First-principles data

1. K4CuO2I (space group Cmmm): r2SCAN meta-GGA cell volume V (16 atoms) 414.1 Å³
2. beryllium zinc telluride BeZn3Te4 (space group R3m): SevenNet-0+D3(BJ) (machine-learned potential) volume of the conventional unit cell (hexagonal axes) 636.7 Å³, number of formula units Z 3, volume per atom 26.53 Å³
3. barium palladium sulfide BaPdS2 (space group Cmcm): r2SCAN meta-GGA conventional cell volume 413.8 Å³, number of formula units Z 4
4. intermetallic Sc3IrGa5 (space group P-62m): DFT (PBEsol) unit cell volume 153.3 Å³, number of atoms in the cell 9
5. Rb2NaPuBr5 (space group Cmc21): r²SCAN+U unit-cell volume 1291 Å³, number of atoms in the cell 36
6. zinc rhenium oxide ZnRe2O8 (space group P-3m1): r²SCAN+rVV10 cell volume (Z = 1) 169.7 Å³, volume per atom 15.43 Å³
7. intermetallic UPtGa (space group P-62m): HSE06 hybrid DFT conventional cell volume 177.9 Å³, number of formula units Z 3
8. cadmium hafnium oxide CdHfO3 (space group C2/m): SevenNet-0 (machine-learned potential) volume of the conventional unit cell (Z = 4) 282.7 Å³, volume per atom 14.14 Å³